r²SCAN+rVV10 run on Cu5GaO3S (space group P-1) finished: conventional cell volume = 1010 Å³, number of formula units Z = 8
PET-MAD-S 1.6 (machine-learned potential) run on PtCu3 intermetallic (space group C2/m) finished: cell volume V (8 atoms) = 100.5 Å³, volume per atom = 12.57 Å³
PBEsol run on magnesium nickel oxide Mg2NiO3 (space group P-3m1) finished: unit cell volume = 55.09 Å³, number of atoms in the cell = 6, volume per atom = 9.182 Å³
SevenNet-0 (machine-learned potential) run on SrLaSbS (space group R3m) finished: cell volume V (hexagonal axes) = 382.7 Å³, number of formula units Z = 3, volume per atom = 31.89 Å³
r²SCAN run on inverse spinel Mg2TiO4 (space group Imma) finished: unit cell volume = 299.6 Å³, number of atoms in the cell = 28
PET-MAD-S 1.6 (machine-learned potential) run on NbMo5 intermetallic (space group Cmmm) finished: conventional cell volume = 193.5 Å³, number of formula units Z = 2, volume per atom = 16.13 Å³
r²SCAN run on tin germanide SnGe (space group R-3m) finished: cell volume (hexagonal axes, 12 atoms) = 350.1 Å³, volume per atom = 29.17 Å³
r²SCAN run on Cd2Zn3STe4 (space group R3m) finished: unit-cell volume (hexagonal axes) = 877.5 Å³, number of atoms in the cell = 30
PBE run on lanthanum beryllium nitride La2BeN2 (space group I4/mmm) finished: unit cell volume (Z = 2) = 165.3 Å³, volume per atom = 16.53 Å³
r²SCAN+U run on potassium nickel oxide K3Ni5O10 (space group Cm) finished: volume of the conventional unit cell (Z = 2) = 439.2 Å³
r²SCAN run on CaIn2 (space group Fd-3m) finished: unit cell volume = 647.6 Å³, number of formula units Z = 8
vdW-DF3-opt1 run on RhCoZnAl intermetallic (space group F-43m) finished: volume of the unit cell (Z = 4) = 196.9 Å³
PBEsol run on spinel MgGa2O4 (space group Fd-3m) finished: unit cell volume (Z = 8) = 583.2 Å³, volume per atom = 10.41 Å³
MACE-MPA-0 (machine-learned potential) run on strontium titanium tin oxide Sr2TiSnO6 (space group Fm-3m) finished: volume of the unit cell (40 atoms) = 519.9 Å³, volume per atom = 13.00 Å³
r²SCAN run on antiperovskite Li3OBr (space group Pm-3m) finished: cell volume = 61.91 Å³, number of formula units Z = 1
PBE run on magnesium tin zinc oxide MgSn2ZnO4 (space group Pmmm) (remark: doubtful: it relaxed to a cell whose proportions differ from the given one's by over 8%) finished: unit cell volume = 111.7 Å³, number of formula units Z = 1